Calculated properties

## tetragonal B1 C1 Fe1 Sc1 (P4/nmm, No. 129)
r2SCAN meta-GGA results
log-log slope of magnetic moment versus volume: 1.20
modulus of hydrostatic compression: 165 GPa

## hexagonal Al1 Mn3 Ti2 (P63/mmc, No. 194)
r2SCAN meta-GGA results
log-log slope of magnetic moment versus volume: 2.15
modulus of hydrostatic compression: 75.8 GPa

## monoclinic Co1 Hf1 Si2 Zr1 (C2/m, No. 12)
r2SCAN meta-GGA results
log-log slope of magnetic moment versus volume: 2.56
modulus of hydrostatic compression: 166 GPa

## monoclinic Pd2 Pt2 Rh1 (C2/m, No. 12)
r2SCAN meta-GGA results
log-log slope of magnetic moment versus volume: 4.43
modulus of hydrostatic compression: 218 GPa

## monoclinic Se3 Te1 V2 (Pm, No. 6)
r2SCAN+rVV10 results
log-log slope of magnetic moment versus volume: 0.49
modulus of hydrostatic compression: 34.6 GPa

## triclinic Au1 Cu2 F8 (P-1, No. 2)
r2SCAN+rVV10 results
log-log slope of magnetic moment versus volume: 0.18
modulus of hydrostatic compression: 40.2 GPa

## La6ScIn5 (P2/m)
r2SCAN meta-GGA results
log-log slope of magnetic moment versus volume: 2.95
modulus of hydrostatic compression: 42.5 GPa

## triclinic C26H22MnN12 (P-1, No. 2)
r2SCAN+rVV10 results
log-log slope of magnetic moment versus volume: -0.02
modulus of hydrostatic compression: 12.9 GPa

## Mg2FePt5 (Pbam)
r2SCAN meta-GGA results
log-log slope of magnetic moment versus volume: 0.40
modulus of hydrostatic compression: 186 GPa

## rhombohedral Ba4 O12 Rh3 Zr1 (R-3m, No. 166)
r2SCAN meta-GGA results
log-log slope of magnetic moment versus volume: 4.19
modulus of hydrostatic compression: 129 GPa

## orthorhombic Al1 Fe6 Zn1 (Amm2, No. 38)
r2SCAN meta-GGA results
log-log slope of magnetic moment versus volume: 0.60

## tetragonal Mn1 Pd2 Pt1 (P4/mmm, No. 123)
r2SCAN meta-GGA results
log-log slope of magnetic moment versus volume: 0.30
modulus of hydrostatic compression: 180 GPa

## monoclinic C1 La6 N2 (C2/m, No. 12)
r2SCAN+rVV10 results
log-log slope of magnetic moment versus volume: 0.85
modulus of hydrostatic compression: 42.4 GPa

## monoclinic C1 Cr2 Si2 Y2 (C2/m, No. 12)
r2SCAN meta-GGA results
log-log slope of magnetic moment versus volume: 1.91
modulus of hydrostatic compression: 105 GPa

## Ca15NiIr4O24 (P2)
r2SCAN+U results
log-log slope of magnetic moment versus volume: 0.16
modulus of hydrostatic compression: 120 GPa

## orthorhombic Fe1 Ir1 Nb1 (Imma, No. 74)
r2SCAN meta-GGA results
log-log slope of magnetic moment versus volume: 1.47
modulus of hydrostatic compression: 237 GPa

## trigonal Al2 O9 Sn1 Sr3 (P-3m1, No. 164)
r2SCAN meta-GGA results
log-log slope of magnetic moment versus volume: 0.23
modulus of hydrostatic compression: 164 GPa

## tetragonal Au1 Pd3 Pt2 (P4/mmm, No. 123)
r2SCAN meta-GGA results
log-log slope of magnetic moment versus volume: 5.97
modulus of hydrostatic compression: 201 GPa

## Ti6NbMo2 (P-3m1)
r2SCAN meta-GGA results
log-log slope of magnetic moment versus volume: 2.70
modulus of hydrostatic compression: 138 GPa

## cubic Ga1 Mn1 Ni1 Zn1 (F-43m, No. 216)
r2SCAN meta-GGA results
log-log slope of magnetic moment versus volume: 0.56
modulus of hydrostatic compression: 132 GPa

## orthorhombic Co2 Fe3 Ir3 (Pmmm, No. 47)
r2SCAN meta-GGA results
log-log slope of magnetic moment versus volume: 0.45
modulus of hydrostatic compression: 235 GPa

## Y2MnPd3Si4 (P-4m2)
r2SCAN meta-GGA results
log-log slope of magnetic moment versus volume: 0.74
modulus of hydrostatic compression: 126 GPa

## hexagonal Co1 P1 Te1 Zr2 (P63/mmc, No. 194)
r2SCAN meta-GGA results
log-log slope of magnetic moment versus volume: 0.92
modulus of hydrostatic compression: 129 GPa

## rhombohedral Co1 Ga4 Rh2 Sc1 (R-3m, No. 166)
r2SCAN meta-GGA results
log-log slope of magnetic moment versus volume: 2.38
modulus of hydrostatic compression: 115 GPa

## monoclinic Al1 In1 La4 (C2/m, No. 12)
r2SCAN meta-GGA results
log-log slope of magnetic moment versus volume: 1.68
modulus of hydrostatic compression: 35.1 GPa

## tetragonal C1 Co2 Ni1 Sc1 (P4/mmm, No. 123)
r2SCAN meta-GGA results
log-log slope of magnetic moment versus volume: 1.01
modulus of hydrostatic compression: 188 GPa

## trigonal Bi1 O6 Ru1 Y1 (P-31c, No. 163)
r2SCAN meta-GGA results
log-log slope of magnetic moment versus volume: -1.47
modulus of hydrostatic compression: 96.9 GPa

## tetragonal Al5 Mn1 Zr1 (P4/mmm, No. 123)
r2SCAN meta-GGA results
log-log slope of magnetic moment versus volume: 1.85
modulus of hydrostatic compression: 99.8 GPa

## cubic Co7 Fe1 (Fm-3m, No. 225)
r2SCAN meta-GGA results
log-log slope of magnetic moment versus volume: 0.46
modulus of hydrostatic compression: 203 GPa

## cubic Co1 Ge1 Mn1 Ni1 (F-43m, No. 216)
r2SCAN meta-GGA results
log-log slope of magnetic moment versus volume: 0.33
modulus of hydrostatic compression: 176 GPa

## cubic Co7 Sc4 Si6 (Im-3m, No. 229)
r2SCAN meta-GGA results
log-log slope of magnetic moment versus volume: 5.58
modulus of hydrostatic compression: 158 GPa

## MnHf2S4 (C2/m)
r2SCAN meta-GGA results
log-log slope of magnetic moment versus volume: 0.49
modulus of hydrostatic compression: 75.5 GPa